First-principles data

1. ScRhAs in Pnma: the RPA on formation and cohesion (on PBEsol's orbitals) atomisation energy per atom within the random phase approximation (RPA) 5.11 eV/atom
2. Ru2P in Pnma: the RPA on formation and cohesion (on PBEsol's orbitals) atomisation energy per atom within the random phase approximation (RPA) 5.83 eV/atom, ΔE_f^RPA -0.38 eV/atom
3. full-Heusler Ru2TiAl: the RPA on formation and cohesion (on PBEsol's orbitals) atomisation energy per atom within the random phase approximation (RPA) 5.88 eV/atom
4. KIO4 in P2/c: the RPA on formation and cohesion (on PBEsol's orbitals) atomisation energy per atom within the random phase approximation (RPA) 2.59 eV/atom
5. Pd2CuSn in Pmmn: the RPA on formation and cohesion (on PBEsol's orbitals) atomisation energy per atom within the random phase approximation (RPA) 3.82 eV/atom
6. SrAl2 in Imma: the RPA on formation and cohesion (on PBEsol's orbitals) atomisation energy per atom within the random phase approximation (RPA) 2.96 eV/atom, ΔE_f^RPA -0.32 eV/atom
7. Mg2NF in I41/amd: the RPA on formation and cohesion (on PBEsol's orbitals) atomisation energy per atom within the random phase approximation (RPA) 4.00 eV/atom, ΔE_f^RPA -1.96 eV/atom
8. Sc2SnC in P6_3/mmc: the RPA on formation and cohesion (on PBEsol's orbitals) atomisation energy per atom within the random phase approximation (RPA) 5.12 eV/atom